At the r2SCAN+rVV10 level, Ta7Nb2Bi in C2/m shows a magnetic moment of 0.00 μB/atom.

At the r2SCAN level, TaSb in P-6m2 shows a magnetic moment of 0.00 μB/atom.

At the r2SCAN level, LuPd₂ in I4/mmm shows a magnetic moment of 0.00 μB/atom.

According to r2SCAN+rVV10, ordered TlIn₀.₅Ga₀.₅Se₂ in I-42m has a magnetic moment of 0.00 μB/atom.

At the r2SCAN+rVV10 level, AgSc(SO4)2 in C2/m shows a magnetic moment of 0.00 μB/atom.

According to PBE, MnFe2Co in R-3m (-2% uniaxial strain along [11-20]) (remark: doubtful) has a magnetic moment of 0.93 μB/atom.

According to PBE, Sc₃ZrAl₂Si₄ in Amm2 has a magnetic moment of 0.00 μB/atom.

At the r2SCAN level, Al₂SnO₅ in Cmcm shows a magnetic moment of 0.00 μB/atom.

According to r2SCAN, MoTc₂Al₂Ge₄ in I4mm has a magnetic moment of 0.00 μB/atom.

At the PBE level, lanthanum titanium trioxide in R-3c shows a magnetic moment of 0.04 μB/atom. As measured, LaTiO3 (phase not stated) has a saturation moment per atom of 0.0014 μB (4.2 K, weak ferromagnet).

According to r2SCAN, Dy₄Se₇ in P-4m2 (remark: 4f moments left out) has a magnetic moment of 0.00 μB/atom.

According to r2SCAN+rVV10, HfTaSe in P4/nmm has a magnetic moment of 0.00 μB/atom.

According to r2SCAN, NaNi₂Te₃ in R-3m has a magnetic moment of 0.00 μB/atom.

According to r2SCAN+rVV10, Cs₃PdF₅ in P4/mbm has a magnetic moment of 0.00 μB/atom.

At the PBEsol level, RbSi₂P₃ in P-4m2 shows a magnetic moment of 0.00 μB/atom.

According to r2SCAN, LaIrB in Cmce has a magnetic moment of 0.00 μB/atom.